Calculated properties

scheelite-type VLuO4, hydrogen interstitial; r²SCAN with HSE06 band edges; transition level above valence band (+1/0): 2.94 eV; transition level below conduction band (+1/0): 1.23 eV
Na2TiGeO5 (P4/nmm); HSE06; computed band gap: 5.3 eV
intermetallic La3Pd8Au (R3m, rhombohedral); r²SCAN; unscreened plasma energy of free electrons: 1.97 eV; least unscreened plasma energy over polarisations: 1.72 eV; lowest plasmon: 9.84 eV; sunlight absorbed by an opaque piece: 45 %; daylight through a 10 nm film: 21 %; width of hyperbolic range: 0.00 eV
Sc4RuIr (P4/mmm); r²SCAN; width of hyperbolic range: 0.00 eV; mean interband ε2 from 800 to 2500 nm: 30
lanthanum titanium phosphide LaTiP2 (R-3m, rhombohedral); r²SCAN; plasma frequency: 3.92 eV; rms Fermi velocity: 4.67 ×10⁵ m/s; resistivity times mean free path: 15.7 ×10⁻¹⁶ Ω m²; lowest plasma frequency: 3.81 eV; highest plasma frequency: 4.13 eV; resistivity times mean free path along best axis: 14.0 ×10⁻¹⁶ Ω m²
AlIn4P4As (Imm2, orthorhombic), ε_biax = +3% in the (010) plane; PET-OMAD-S (machine-learned potential); energy relative to the unstrained cell: 16.98 meV/atom; mean in-plane stress, positive in tension: 3.591 GPa
lithium thallium gallium fluoride LiTl2GaF6 (Fm-3m, cubic); r²SCAN shifted to the HSE06 gap; onset of direct absorption at 10 per μm: 5.48 eV; direct absorption at 589 nm: 0.00 per μm; efficiency of an ideal solar cell 0.5 μm thick by direct absorption: 0.0 %
hafnium zirconium titanium selenide HfZrTi2Se8, 2D sheet; GFN1-xTB (tight binding); computed gap between filled and empty levels: 0.000 eV
silver calcium tin sulfide Ag2CaSnS4 (I-42m, tetragonal); GGA-PBEsol (remark: doubtful); hole mass (harmonic mean over directions): 0.712 m_e
YNaP2O7 (P21, monoclinic); r²SCAN; electron mass (at 15° from a): 0.52 m_e; electron mass (along b): 0.56 m_e; electron mass (at 15° from the normal to the ab plane): 0.60 m_e
In4AsBi3 (R3m, rhombohedral); r²SCAN; volume: 36 Å³ per atom
gold silicide Au5Si3 (P4/mmm, tetragonal); HSE06; formation energy: 0.2 eV per atom
CdGaSbS (Pmn21), temperature: 300; HSE06; lattice thermal conductivity in its best direction at 300 K by the Boltzmann equation in HSE06: 9.84 W/(m K); mean lattice thermal conductivity with one isotope of each element at 300 K by the Boltzmann equation in HSE06: 8.84 W/(m K); share of the heat-carrying phonons' scattering that is by four-phonon collisions at 300 K by the Boltzmann equation in HSE06: 13.8 %; free path beyond which half of the heat is carried at 300 K by the Boltzmann equation in HSE06: 168.9 nm; lattice thermal conductivity along a at 300 K by the Boltzmann equation in HSE06: 9.84 W/(m K); lattice thermal conductivity along b at 300 K by the Boltzmann equation in HSE06: 7.24 W/(m K)
BaK2Ge4B14N14(0 0 1) (P1, triclinic); r²SCAN; surface energy: 0.0 J/m²
ZnCu2SiSe4 (I-42m, tetragonal); r²SCAN; strongest infrared line: 375 cm-1; strongest infrared line's intensity: 679 km/mol; total infrared intensity: 1488 km/mol; highest polar longitudinal frequency: 417 cm-1
intermetallic VRhPt4 (Cmc21, orthorhombic); r²SCAN; bulk modulus: 249 GPa
tantalum ruthenium antimonide TaRuSb (F-43m, cubic), conduction-band electrons; HSE06 + SOC; highest power factor over relaxation time (300 K): 11 ×10¹⁰ W/(m K² s); highest power factor over relaxation time (600 K): 37 ×10¹⁰ W/(m K² s); highest power factor over relaxation time (900 K): 67 ×10¹⁰ W/(m K² s)
H2SeO3 (P212121, orthorhombic); r²SCAN+rVV10 shifted to the HSE06 gap; refractive index at long wavelengths: 1.75; electronic permittivity: 3.05; refractive index at 589 nm: 1.77; birefringence at long wavelengths: 0.130; birefringence at 589 nm: 0.141; Abbe number: 43
As2SO6 (C2/c, monoclinic); r²SCAN; mean electron effective mass: 2.23 electron masses
manganese carbide Mn2C (Pnnm, orthorhombic); r²SCAN; highest phonon frequency: 676 cm-1; mean phonon frequency: 341 cm-1; Debye temperature of the mean phonon frequency: 653 K; widest phonon gap: 94 cm-1; zero point energy: 63.3 meV/atom; isochoric specific heat at 298 K: 0.480 J/(g K)
MoTaAsP (Imm2, orthorhombic), in the TaNbAsP lattice; HSE06; density of states within about 0.2 eV of the Fermi level: 0.298 states/eV per atom; mean Fermi velocity: 5.714 10⁵ m/s
M'-TaYO4 (P2/c, monoclinic), vacant yttrium site, optimal growth conditions for forming the defect; r²SCAN with HSE06 band edges; formation energy with Fermi level in mid gap: 2.05 eV
sodium aluminum hydride NaAlH2 (Cmcm, orthorhombic); WC; formation energy: -0.1 eV per atom
tin molybdenum telluride SnMo6Te6 (C2/m, monoclinic); r²SCAN+rVV10; exfoliation energy: 21.7 meV/Å²; exfoliation energy: 74 meV/atom; layer states at Fermi level: 0.14 per eV per atom; layer band overlap: 0.10 eV; layer work function: 4.45 eV